Simulation summary

At the an independent-particle absorption spectrum (r2SCAN, shifted to HSE06's gap) level, InSiS3 (No. 162) (gap: HSE06, wavelength: 589, thickness: 500) shows a calculated height of the onset of absorption above the band gap of 0.44 eV, a refractive index at 589 nm of 2.48 and a birefringence at 589 nm of 0.332.

According to an independent-particle absorption spectrum (r2SCAN, shifted to HSE06's gap), Cu2MgSiTe3Se (No. 8) has a calculated height of the onset of absorption above the band gap of 0.16 eV, a birefringence at 589 nm of 0.259 and a refractive index at 589 nm of 3.37.